Q: What does r2SCAN give for I2O5 [P21/c]?
A: The electron effective mass m* is 0.93 m_0.

Q: What does PBEsol give for SrBiCuS2Te [Cmcm]?
A: The electron effective mass m* is 0.30 m_0.

Task: estimate the r²SCAN+U result for MgMn2WO6 [P21/c].
Answer: electron effective mass m* 1.80 m_0

Q: What does r2SCAN give for Tl2ThU3O12 [R-3m]?
A: The electron effective mass m* is 19.00 m_0.

Task: estimate the PBEsol result for Mg2ZnBN3 [P63/mmc] (-2.25% (0001) biaxial strain, out-of-plane dimension fixed).
Answer: electron effective mass m* 0.23 m_0

Task: estimate the r²SCAN+U result for CsV2O5 [P21/c].
Answer: electron effective mass m* 16.00 m_0

Q: What does r2SCAN give for Ca2CdO3 [Immm]?
A: The electron effective mass m* is 0.37 m_0.

Task: estimate the r²SCAN+D3(BJ) result for Hf4SnS9Se [P3m1] (under an applied pressure of 2 GPa).
Answer: electron effective mass m* 0.55 m_0

Q: What does r²SCAN+rVV10 give for LaAs3S6 [P21/m]?
A: The electron effective mass m* is 0.53 m_0.

Task: estimate the HSE06 result for ordered Ga0.5Al0.5P0.25As0.75 [Pmm2] (remark: doubtful).
Answer: electron effective mass m* 0.33 m_0

Q: What does r2SCAN give for AgScS2 [R-3m]?
A: The electron effective mass m* is 0.52 m_0.

Task: estimate the LDA result for CaCuTeF [P4/nmm].
Answer: electron effective mass m* 0.21 m_0